Computed values

We ran r2SCAN on Li2Sr2Ge3 (space group Cmcm) and found that its bulk resistivity times mean free path along the axis where the product is largest is 61.2 ×10⁻¹⁶ Ω m². When ZrTa3Ni2 (space group Fmm2) is calculated with r2SCAN, the bulk modulus K is 201 GPa. We ran r2SCAN on ZrTi2InN (space group P4/mmm) and found that its Ti quadrupolar coupling magnitude is 46.6 MHz, its highest Ti NQR frequency is 9.76 MHz, its electric field gradient Vzz at In is 4.58 ×10²¹ V/m², its quadrupole asymmetry parameter for indium is 0.06, its In quadrupolar coupling magnitude is 85.5 MHz and its highest In NQR frequency is 14.2 MHz. When Sc4MgRuGa2 (space group R-3m) is calculated with r2SCAN, the absorptive part of the interband relative permittivity at 3 eV is 15 and the absorptive part of the interband relative permittivity at 5 eV is 8.4.